Calculated properties

r²SCAN+rVV10 gives Th4SiPTe2 (space group P2/m, #10) a free-carrier plasma energy without interband screening of 3.28 eV, a lowest unscreened intraband plasma energy over electric-field directions of 2.04 eV, a lowest plasmon excitation energy of 15.42 eV, a solar absorptance αs (opaque) of 53 %, a luminous transmittance of a 10 nm thick film of 54 % and a bandwidth of hyperbolic dispersion of 0.55 eV.